DFT results

Within DFT-r2SCAN, AgAlSiO4 in I-4 (at 300 K) is found to have a median free path (heat carriers) of 5.3 nm, a median speed (heat carriers) of 2.6 km/s and a median lifetime (heat carriers) of 3.1 ps.

Mg2ZnTeO6 in R3, rhombohedral (at 600 K) was studied in DFT-r2SCAN, where its median free path (heat carriers) equals 23 nm, its median speed (heat carriers) equals 3.7 km/s and its median lifetime (heat carriers) equals 5.5 ps.

MgInAlS4 in I-4, tetragonal (at 600 K) was studied in DFT-r2SCAN, where its median free path (heat carriers) equals 53 nm, its median speed (heat carriers) equals 2.6 km/s and its median lifetime (heat carriers) equals 17 ps.

InSb2S4Cl in C2/m, monoclinic (at 300 K) was studied in r2SCAN+rVV10, where its median free path (heat carriers) equals 17 nm, its median speed (heat carriers) equals 1.9 km/s and its median lifetime (heat carriers) equals 8.5 ps.

Within DFT-r2SCAN, tetragonal trinickel phosphide (at 600 K) is found to have a median free path (heat carriers) of 10 nm, a median speed (heat carriers) of 2.6 km/s and a median lifetime (heat carriers) of 3.0 ps.

MnTe2S6 in C2/m, monoclinic (at 600 K) was studied in r2SCAN+rVV10, where its median free path (heat carriers) equals 10 nm, its median speed (heat carriers) equals 2.4 km/s and its median lifetime (heat carriers) equals 3.7 ps.

Within r2SCAN+rVV10, Fe2SeS in P4mm (at 300 K) is found to have a median free path (heat carriers) of 41 nm, a median speed (heat carriers) of 2.1 km/s and a median lifetime (heat carriers) of 17 ps.

Within r2SCAN+rVV10, In2S3 in Cmc21 (at 300 K) is found to have a median free path (heat carriers) of 58 nm, a median speed (heat carriers) of 1.9 km/s and a median lifetime (heat carriers) of 21 ps.

SrMg3Si2 in C2/m, monoclinic (at 300 K) was studied in DFT-r2SCAN, where its median free path (heat carriers) equals 33 nm, its median speed (heat carriers) equals 3.3 km/s and its median lifetime (heat carriers) equals 9.5 ps.

Within DFT-r2SCAN, ZnCrO4 in Cmcm (at 600 K) is found to have a median free path (heat carriers) of 7.6 nm, a median speed (heat carriers) of 2.9 km/s and a median lifetime (heat carriers) of 2.4 ps.

Within DFT-r2SCAN, ZnMnAlS4 in Imma (at 600 K) is found to have a median free path (heat carriers) of 29 nm, a median speed (heat carriers) of 3.5 km/s and a median lifetime (heat carriers) of 8.3 ps.

brownmillerite Sr2Fe2O5 in Ima2, orthorhombic (at 300 K) was studied in r2SCAN+U, where its median free path (heat carriers) equals 25 nm, its median speed (heat carriers) equals 3.1 km/s and its median lifetime (heat carriers) equals 8.1 ps.

Within r2SCAN+rVV10, MnV2Se4S2 in R3m, rhombohedral (at 600 K) is found to have a median free path (heat carriers) of 31 nm, a median speed (heat carriers) of 2.7 km/s and a median lifetime (heat carriers) of 9.0 ps.

Within DFT-r2SCAN, Dy2SnS5 in Pbam, orthorhombic (at 600 K) is found to have a median free path (heat carriers) of 15 nm, a median speed (heat carriers) of 2.5 km/s and a median lifetime (heat carriers) of 5.6 ps.

Within r2SCAN+rVV10, Cu2Ga2Te3Se in C2, monoclinic (at 600 K) is found to have a median free path (heat carriers) of 69 nm, a median speed (heat carriers) of 2.1 km/s and a median lifetime (heat carriers) of 31 ps.

Within r2SCAN+rVV10, Ca2GeS4 in Pnma (at 300 K) is found to have a median free path (heat carriers) of 42 nm, a median speed (heat carriers) of 2.3 km/s and a median lifetime (heat carriers) of 16 ps.